Simulation summary

When Sb2Te2SeS (P-1) is calculated with SOGGA, the cell volume is 330.8 Å³ and the number of formula units Z is 2. When L10 NiPt (P4/mmm, no. 123) is calculated with PBEsol, the unit cell volume (2 atoms) is 25.67 Å³ and the volume per atom is 12.83 Å³. We ran r2SCAN+rVV10 on monoclinic Ag₂BiTeI₃ (Cm, no. 8) and found that its unit cell volume (14 atoms) is 500.9 Å³ and its volume per atom is 35.78 Å³. We ran r2SCAN on KBS3 (P21/c) and found that its unit cell volume is 451.2 Å³ and its number of atoms in the cell is 20. When rhombohedral RbCr₂Te₄ (R3̄m, no. 166) is calculated with r2SCAN+D4, the cell volume (hexagonal axes) is 600.2 Å³ and the number of atoms in the cell is 21. When Hf3Pt2AuZn3 (P-62m) is calculated with r2SCAN, the volume of the unit cell is 155.2 Å³, the number of atoms in the cell is 9 and the volume per atom is 17.24 Å³. When cubic Mg₄TeSe₃ (P4̄3m, no. 215) is calculated with PBEsol, the unit cell volume (8 atoms) is 222.7 Å³. When rhombohedral CdZn₄S₂Te₃ (R3m, no. 160) is calculated with Stillinger-Weber (force field), the volume of the unit cell (hexagonal axes) is 776.8 Å³ and the number of formula units Z is 3. We ran r2SCAN on trigonal NaPbFe₂O₆ (P312, no. 149) and found that its volume of the unit cell is 140.1 Å³ and its number of atoms in the cell is 10. When cubic Li₄HF₃ (Pm3̄m, no. 221) is calculated with HSE06, the cell volume is 64.59 Å³, the number of formula units Z is 1 and the volume per atom is 8.073 Å³. We ran PBE on cubic Cs₃CuF₆ (Fm3̄m, no. 225) and found that its cell volume is 863.6 Å³, its number of formula units Z is 4 and its volume per atom is 21.59 Å³. We ran r2SCAN+rVV10 on trigonal PbZnTeO₆ (P312, no. 149) and found that its unit-cell volume (9 atoms) is 106.4 Å³ and its volume per atom is 11.82 Å³. When Sr2Mg3O5 (Pmmn) is calculated with r2SCAN, the cell volume is 518.8 Å³ and the number of atoms in the cell is 40. When zinc-blende HgSe (F-43m) is calculated with r2SCAN, the cell volume (8 atoms) is 236.4 Å³. We ran r2SCAN on tetragonal NbWGe (P4/nmm, no. 129) and found that its unit cell volume (6 atoms) is 99.05 Å³. When triclinic CuCr₂O₇ (P1, no. 1) is calculated with r2SCAN+U, the unit cell volume (Z = 1) is 133.8 Å³. When MnIr3 (P63/mmc) is calculated with r2SCAN, the volume of the unit cell (8 atoms) is 111.1 Å³. We ran PBEsol on orthorhombic InGaPSb (Pmmm, no. 47) and found that its volume of the unit cell (4 atoms) is 84.30 Å³ and its volume per atom is 21.07 Å³. When rhombohedral Y₂FeCo₃ (R3̄m, no. 166) is calculated with PBEsol, the cell volume (hexagonal axes, 18 atoms) is 266.4 Å³. We ran MACE-MPA-0 (machine-learned potential) on orthorhombic MgSiN₂ and found that its unit cell volume is 173.8 Å³, its number of atoms in the cell is 16 and its volume per atom is 10.86 Å³. We ran r2SCAN+rVV10 on monoclinic CsAg₃Te₂ (C2/m, no. 12) and found that its cell volume V is 705.1 Å³ and its number of formula units Z is 4. We ran PBEsol on tetragonal AlSb (P4₂/mnm, no. 136) and found that its unit cell volume is 245.7 Å³, its number of atoms in the cell is 8 and its volume per atom is 30.71 Å³. We ran r2SCAN+rVV10 on rhombohedral NaScTe₂ (R3̄m, no. 166) and found that its cell volume (hexagonal axes) is 341.3 Å³ and its number of atoms in the cell is 12. When tetragonal Zn₂BPN₄ (I4̄, no. 82) is calculated with r2SCAN+rVV10, the unit-cell volume (16 atoms) is 142.4 Å³ and the volume per atom is 8.900 Å³. We ran WC on wurtzite HgTe and found that its volume of the conventional unit cell (4 atoms) is 139.8 Å³ and its volume per atom is 34.94 Å³. We ran SCAN on cubic Ti₃Ru (Fm3̄m, no. 225) and found that its volume of the conventional unit cell is 248.0 Å³ and its number of atoms in the cell is 16. When trigonal CaCd₂Sb₂ (P3̄m1, no. 164) is calculated with PBEsol, the unit-cell volume is 139.6 Å³, the number of atoms in the cell is 5 and the volume per atom is 27.92 Å³. We ran r2SCAN+rVV10 on Cs3Cd2Cl7 (I4/mmm) and found that its unit cell volume (24 atoms) is 743.0 Å³. We ran r2SCAN on NbAl2Mn3 (P4/mmm) and found that its conventional cell volume is 89.55 Å³ and its number of formula units Z is 1. We ran r2SCAN on monoclinic InGa₃As₃Bi (Cm, no. 8) and found that its unit cell volume (Z = 2) is 421.1 Å³. We ran LDA on CsAsH2 (Cm) and found that its unit cell volume (8 atoms) is 171.9 Å³ and its volume per atom is 21.48 Å³. We ran MACE-MPA-0 (machine-learned potential) on rhombohedral Li₃CuCl₄ (R3m, no. 160) and found that its volume of the unit cell (hexagonal axes) is 509.6 Å³ and its number of atoms in the cell is 24.